DFT results

Formula; Symmetry; System; Method; Result
BiCrSe3; P21/m, monoclinic; at 600 kelvin; r²SCAN+rVV10; "lattice thermal conductivity within one 100 nm grain (a) 1.5 W/(m K); lattice thermal conductivity within one 100 nm grain (b) 2.5 W/(m K); lattice thermal conductivity within one 100 nm grain (c) 0.29 W/(m K)"
LiInF4; Pbcn, orthorhombic; at 300 kelvin; DFT (r2SCAN); "lattice thermal conductivity within one 100 nm grain (a) 3.5 W/(m K); lattice thermal conductivity within one 100 nm grain (b) 1.5 W/(m K); lattice thermal conductivity within one 100 nm grain (c) 3.0 W/(m K)"
Na4UO5; I4/m, tetragonal; at 300 kelvin; DFT (r2SCAN); "lattice thermal conductivity within one 100 nm grain (a) 2.6 W/(m K); lattice thermal conductivity within one 100 nm grain (b) 2.6 W/(m K); lattice thermal conductivity within one 100 nm grain (c) 4.9 W/(m K)"
lanthanum indate; P21/m, monoclinic; at 300 kelvin; DFT (r2SCAN); "lattice thermal conductivity within one 100 nm grain (a) 3.7 W/(m K); lattice thermal conductivity within one 100 nm grain (b) 5.5 W/(m K); lattice thermal conductivity within one 100 nm grain (c) 2.2 W/(m K)"
Y2TiVO6; P21/c, monoclinic; at 300 kelvin; r²SCAN+U; "lattice thermal conductivity within one 100 nm grain (a) 3.6 W/(m K); lattice thermal conductivity within one 100 nm grain (b) 3.6 W/(m K); lattice thermal conductivity within one 100 nm grain (c) 3.4 W/(m K)"
La3O3S; R-3; at 600 K; DFT (r2SCAN); "lattice thermal conductivity within one 100 nm grain (a) 3.2 W/(m K); lattice thermal conductivity within one 100 nm grain (b) 3.2 W/(m K); lattice thermal conductivity within one 100 nm grain (c) 1.8 W/(m K)"
ordered Mg0.2Cd0.8O; I-4, tetragonal; at 300 kelvin; DFT (r2SCAN); "lattice thermal conductivity within one 100 nm grain (a) 4.2 W/(m K); lattice thermal conductivity within one 100 nm grain (b) 4.2 W/(m K); lattice thermal conductivity within one 100 nm grain (c) 3.8 W/(m K)"
ordered Mg0.5Cd0.5Te0.5Se0.5; Cc, monoclinic; at 300 kelvin; r²SCAN+rVV10; "lattice thermal conductivity within one 100 nm grain (a) 2.3 W/(m K); lattice thermal conductivity within one 100 nm grain (b) 2.0 W/(m K); lattice thermal conductivity within one 100 nm grain (c) 2.2 W/(m K)"
AuCrS2; R-3m, rhombohedral; at 300 kelvin; DFT (r2SCAN); "lattice thermal conductivity within one 100 nm grain (a) 12 W/(m K); lattice thermal conductivity within one 100 nm grain (b) 12 W/(m K); lattice thermal conductivity within one 100 nm grain (c) 10 W/(m K)"
Li2CdZrF8; I-4, tetragonal; at 300 kelvin; DFT (r2SCAN); "lattice thermal conductivity within one 100 nm grain (a) 2.3 W/(m K); lattice thermal conductivity within one 100 nm grain (b) 2.3 W/(m K); lattice thermal conductivity within one 100 nm grain (c) 2.5 W/(m K)"
NiTiF6; R-3, rhombohedral; at 600 kelvin; r²SCAN+U; "lattice thermal conductivity within one 100 nm grain (a) 2.6 W/(m K); lattice thermal conductivity within one 100 nm grain (b) 2.6 W/(m K); lattice thermal conductivity within one 100 nm grain (c) 3.5 W/(m K)"
α-yttrium sulfide fluoride; -; at 600 kelvin; DFT (r2SCAN); "lattice thermal conductivity within one 100 nm grain (a) 2.5 W/(m K); lattice thermal conductivity within one 100 nm grain (b) 2.5 W/(m K); lattice thermal conductivity within one 100 nm grain (c) 2.0 W/(m K)"
Na2CuAs; Cmcm, orthorhombic; at 300 kelvin; DFT (r2SCAN); "lattice thermal conductivity within one 100 nm grain (a) 1.5 W/(m K); lattice thermal conductivity within one 100 nm grain (b) 1.5 W/(m K); lattice thermal conductivity within one 100 nm grain (c) 2.4 W/(m K)"
SrMo3O6(PO4)2; P21/m, monoclinic; at 600 kelvin; r²SCAN+U; "lattice thermal conductivity within one 100 nm grain (a) 0.80 W/(m K); lattice thermal conductivity within one 100 nm grain (c) 1.2 W/(m K)"
MgIn2N2; R-3m; at 300 K; DFT (r2SCAN); "lattice thermal conductivity within one 100 nm grain (a) 7.0 W/(m K); lattice thermal conductivity within one 100 nm grain (b) 7.0 W/(m K); lattice thermal conductivity within one 100 nm grain (c) 3.9 W/(m K)"
MgTeO4; Cmmm; at 300 K; DFT (r2SCAN); "lattice thermal conductivity within one 100 nm grain (a) 14 W/(m K); lattice thermal conductivity within one 100 nm grain (b) 5.4 W/(m K); lattice thermal conductivity within one 100 nm grain (c) 30 W/(m K)"